Computed values

We ran r2SCAN on BiTlLi4O6 [C2] and found that its energy above hull is 19 meV/atom, its cohesive energy is 3.83 eV/atom, its density is 6.83 g/cm³ and its formation energy with spin-orbit coupling is -1.479 eV/atom.

We ran r2SCAN+rVV10 on Bi2MgCaSr [Cmc21] and found that its energy above hull is 0.0 meV/atom, its cohesive energy is 3.18 eV/atom, its density is 5.81 g/cm³ and its formation energy with spin-orbit coupling is -0.938 eV/atom.

We ran r2SCAN+rVV10 on ordered LaI0.5Br2.5 [Pm] and found that its energy above hull is 8 meV/atom, its cohesive energy is 4.37 eV/atom, its density is 5.18 g/cm³ and its formation energy with spin-orbit coupling is -2.199 eV/atom.

We ran r2SCAN+U on VAlSc2O6 [R3] and found that its energy above hull is 51 meV/atom and its density is 4.24 g/cm³.